{"compound": "orthorhombic VIr2Pt", "space_group": "Ama2, #40", "method": "DFT (r2SCAN)", "field gradient Vzz (V) [×10²¹ V/m²]": -1.82, "field gradient's asymmetry (V)": 0.85, "quadrupole coupling size (V) [MHz]": 2.29, "highest NQR line (V) [MHz]": 0.452}
{"compound": "tetragonal Hf2Ir", "space_group": "I4/mcm, #140", "method": "revTPSS", "remark": "doubtful: it includes the strain energy of another functional's geometry", "energy of formation [eV per atom]": -0.67}
{"compound": "norsethite barium magnesium carbonate", "space_group": "R-3c, #167", "method": "DFT (r2SCAN)", "nearest neighbours (C–O) [Å]": 1.28, "nearest neighbours (Mg–O) [Å]": 2.06, "nearest neighbours (Ba–O) [Å]": 2.79}
{"compound": "monoclinic K2CeBiSe4", "space_group": "P2/m, #10", "method": "r2SCAN+rVV10", "band centre from the valence band top (filled shells, Bi 6s) [eV]": -11.11, "electrons per atom (filled shells, Bi 6p)": 2.2, "electrons per atom (filled shells, Se 4p)": 4.8, "band centre from the valence band top (filled shells, Se 4p) [eV]": -2.72}
{"compound": "rutile tin dioxide", "method": "r2SCAN+rVV10", "energy of formation [eV per atom]": -1.95, "expt.": "formation enthalpy -580.74 kJ/mol, or -2.0063 eV/atom (cassiterite, 298 K)"}
{"compound": "La2YRhO6", "space_group": "P21/c", "system": "Rh vacancy", "method": "r2SCAN with HSE06 band edges", "remark": "further charges may be stable", "unpaired electrons (charge -2)": 1, "unpaired electrons (charge -3)": 0.00}
{"compound": "Mn5TeCl9", "space_group": "P-3m1", "system": "(0001) surface, another cut", "method": "r2SCAN+rVV10", "surface energy [J/m²]": 0.12}
{"compound": "orthorhombic Cu4AgAl3", "space_group": "Pmma, #51", "method": "DFT (r2SCAN)", "shear modulus [GPa]": 56.8, "Young's modulus [GPa]": 149, "Poisson ratio": 0.32, "density [g/cm³]": 6.92, "hydrostatic bulk modulus [GPa]": 135, "universal anisotropy index": 0.74}